formula  space group  functional  result
CsAlO2 (caesium aluminate)  Fd-3m  PET-MAD-S 1.6 (machine-learned potential)  unit cell volume 535.8 Å³; number of formula units Z 8
NiAlCu2  I-4m2  vdW-DF  unit cell volume (8 atoms) 102.1 Å³
face-centered cubic palladium  -  DFT (LDA)  unit cell volume 56.94 Å³; number of atoms in the cell 4
Hg4SO4  C2/c  DFT (r2SCAN)  unit cell volume (36 atoms) 693.0 Å³
B2 VRu  Pm-3m  DFT (r2SCAN)  unit cell volume (2 atoms) 27.23 Å³
InNiPdSn  P3m1  DFT (PBEsol)  unit cell volume 78.28 Å³; number of formula units Z 1; volume per atom 19.57 Å³
Sc5Al3N8  P4mm  hybrid DFT (HSE06)  unit cell volume 164.6 Å³; number of formula units Z 1; volume per atom 10.29 Å³
PrPaB4C4  P4/m  DFT (r2SCAN)  unit cell volume 107.9 Å³; number of formula units Z 1; volume per atom 10.79 Å³
Y2Mn2IrRuGe4  C222  HSE12  unit cell volume (20 atoms) 353.9 Å³
BiSbTe3  P2/m  PET-MAD-S 1.6+D3(BJ) (machine-learned potential)  unit cell volume 339.7 Å³; number of atoms in the cell 10
Ba3FeSb2O6  P-3m1  DFT (PBEsol)  unit cell volume 200.1 Å³; number of atoms in the cell 12
Mg2SnZn2O5  R3m  DFT (PBEsol)  unit cell volume (hexagonal axes) 385.5 Å³; number of formula units Z 3